PtBiSe (space group P213) by PET-OMAD-S (machine-learned potential) → lowest zone-centre optic mode frequency (negative when imaginary) 52.78 cm^-1, average linear CTE at room temperature 9.643 10⁻⁶/K, Grüneisen coefficient at a temperature of 300 K 1.609, C_p at room temperature 73.68 J/(mol K), third-law entropy at 298.15 K 126.45 J/(mol K)
Li₂Hg₂In (space group No. 127) by a learned potential, harmonic, at constant volume, on a structure that the potential relaxed and DFT didn't → harmonic heat capacity at 298 K by a learned potential 116.5 J/(mol K)
Zr₃NbC₄ (space group No. 221) by PET-OMAD-S (machine-learned potential) → average linear CTE at room temperature 6.859 10⁻⁶/K, Grüneisen coefficient at a temperature of 300 K 1.833, C_p at room temperature 151.92 J/(mol K), third-law entropy at 298.15 K 135.76 J/(mol K)
NaMgAs (space group No. 129) by PET-OMAD-S (machine-learned potential) → lowest zone-centre optic mode frequency (negative when imaginary) 85.53 cm^-1, average linear CTE at room temperature 31.18 10⁻⁶/K, in-plane (⊥ c) coefficient of linear thermal expansion at room temperature 36.62 10⁻⁶/K, c-axis coefficient of thermal expansion (CTE) at room temperature 20.31 10⁻⁶/K, Grüneisen coefficient at a temperature of 300 K 1.771, C_p at room temperature 73.95 J/(mol K)